First-principles data

PBEsol gives In3GaP4 (P-43m) a unit-cell volume (8 atoms) of 191.8 Å³ and a volume per atom of 23.98 Å³.